Computed values

Ni-Rh-Ir compound Ni5Rh6Ir in Cmmm
functional: DFT-r2SCAN
plasma frequency ωp: 4.80 eV
square root of the mean-square Fermi velocity: 3.16 ×10⁵ m/s
electrical resistivity times electron MFP: 7.49 ×10⁻¹⁶ Ω m²
min. plasma freq.: 4.52 eV
max. plasma freq.: 5.06 eV
ρλ product along the best axis: 6.83 ×10⁻¹⁶ Ω m²

Sc-Ru-In compound Sc3Ru2In3 in P-62m
functional: PET-MAD-S 1.6 (machine-learned potential)
lowest q = 0 optical phonon frequency ν_opt (minus sign if imaginary): 71.58 cm⁻¹

orthorhombic plumbous oxide, Sr_Pb, in the growth that favours it most
functional: r2SCAN+rVV10 with HSE06 band edges
defect formation energy E^f for a mid-gap Fermi level: 0.48 eV

Ba2Co2As2N in P-1
functional: DFT-r2SCAN
absolute value of the nuclear quadrupole coupling constant of cobalt: 46.5 MHz
maximum cobalt nuclear quadrupole resonance (NQR) frequency: 9.88 MHz
Vzz(As): 5.95 ×10²¹ V/m²
As quadrupolar asymmetry parameter ηQ: 0.87
absolute value of the nuclear quadrupole coupling constant of arsenic: 44.7 MHz
maximum arsenic nuclear quadrupole resonance (NQR) frequency: 25.0 MHz

GeS2 (germanium disulphide) in I-42d, v_Ge
functional: r2SCAN with HSE06 band edges
remark: further charges may be stable
0–0 transition energy for hole capture starting from charge state -2: 2.23 eV
lattice relaxation energy for hole capture by the -2 charge state: 0.52 eV
mean phonon energy Eph for capture of a hole by the -2 charge state: 23 meV
lower bound on the Huang–Rhys factor S for hole capture in charge state -2: 22.6
ΔEb (classical, nonradiative hole capture, q = -2): 1.43 eV
emission peak energy for radiative hole capture in charge state -2: 1.72 eV

Co-In compound CoIn3 in P42/mnm
functional: DFT-r2SCAN
vibrational contribution to the free energy at 50 K: 22 meV per atom
vibrational contribution to the free energy at 100 K: 16 meV per atom
vibrational contribution to the free energy at 200 K: -9 meV per atom
vibrational contribution to the free energy at 298 K: -46 meV per atom
vibrational contribution to the free energy at 600 K: -204 meV per atom
vibrational contribution to the free energy at 1000 K: -473 meV per atom

Zr3CuAu2Ga3Sn3 in P-1
functional: DFT-r2SCAN
ΔHf: -0.40 eV/atom

MgRh3(SO4)6 in R3
functional: DFT-r2SCAN
cell volume per atom: 12.5 Å³ per atom

iron tin germanide Fe3SnGe2 in P6/mmm
functional: DFT-r2SCAN
volume dependence of the magnetic moment, ∂ln m/∂ln V: 1.03
incompressibility K: 115 GPa

La-Zr-Mn compound LaZrMn4 in F-43m, 1 + 1 superlattice
functional: DFT (LDA)
remark: doubtful
cell volume per atom: 14.5 Å³ per atom

ZnS (zinc monosulfide) in P3m1, -1.5% biaxial strain in the (10-10) plane
functional: PET-OMAD-S+D3(BJ) (machine-learned potential)
strain energy per atom: 3.680 meV per atom
mean in-plane stress σ∥ (positive = tensile): -2.122 GPa

americium tin oxide Am2Sn2O7 in Fd-3m
functional: DFT-r2SCAN
E_above_hull: 0.0 meV per atom
E_coh: 5.40 eV/atom
density: 9.40 g cm⁻³
spin-orbit-corrected formation energy per atom: -2.598 eV/atom

Nb-Fe-Al compound NbFe3Al2 in C2/m
functional: DFT-r2SCAN
modulus of rigidity (G): 71.2 GPa
modulus of elasticity: 179 GPa
Poisson's ratio: 0.26
density: 6.59 g cm⁻³
incompressibility K: 122 GPa
universal anisotropy: 2.4

mercury zinc telluride HgZnTe2 in Pmn21
functional: HSE06+SOC
intrinsic Seebeck coefficient at 600 K: -420 μV K⁻¹
intrinsic Seebeck coefficient at 900 K: -277 μV K⁻¹

Nb-Ni-Zn compound Nb2Ni4Zn3 in P-3m1
functional: DFT-r2SCAN
absorptive part of the interband relative permittivity at 3 eV: 22
absorptive part of the interband relative permittivity at 5 eV: 6.7

Ta2Te3S in P-1
functional: r2SCAN+rVV10
average net Bader charge per Ta atom: 1.37 e
average net Bader charge per Te atom: -0.56 e
average net Bader charge per S atom: -1.05 e

Mg-Hf-Ni compound MgHfNi2 in P4/mmm
functional: DFT-r2SCAN
ΔHf: -0.31 eV/atom

Sr3Ag2Zn4 in C2/m
functional: DFT-r2SCAN
absorptive part of the interband relative permittivity at 0.5 eV: 81
absorptive part of the interband relative permittivity at 0.75 eV: 32
absorptive part of the interband relative permittivity at 1 eV: 20
absorptive part of the interband relative permittivity at 1.25 eV: 17
absorptive part of the interband relative permittivity at 1.5 eV: 15
absorptive part of the interband relative permittivity at 2 eV: 7.8

copper zinc germanide Cu12Zn3Ge in P4/mmm
functional: DFT-r2SCAN
absorptive part of the interband relative permittivity at 3 eV: 7.9
absorptive part of the interband relative permittivity at 5 eV: 6.2

Ca-Au-Sn compound Ca2Au2Sn3 in C2/m
functional: DFT-r2SCAN
unscreened Drude plasma energy: 5.27 eV
unscreened plasma energy (minimum over polarisation directions): 4.27 eV
lowest volume plasmon energy Ep: 12.19 eV
Q_LSP (−ε′/ε″) at 633 nm: 0.49
solar-weighted absorptance of an optically thick sample: 34 %
luminous transmittance of a 10 nm thick film: 28 %

Sn3Ge12Pb in P3m1
functional: DFT-r2SCAN
ΔHf: 0.10 eV/atom

Mg2TiO2(BO3) in Pbam
functional: DFT-HSE06
theoretical direct band gap: 2.81 eV

Na6At5Cl in C2/m
functional: r2SCAN+rVV10
theoretical direct band gap: 3.10 eV
theoretical Eg (with SOC): 2.24 eV
theoretical spin-orbit-corrected direct band-gap energy: 2.24 eV

europium tantalum oxide EuTa6O16 in Amm2
functional: DFT-r2SCAN
average Bader volume per Eu atom: 17.1 Å³
average Bader volume per Ta atom: 9.1 Å³
average Bader volume per O atom: 13.9 Å³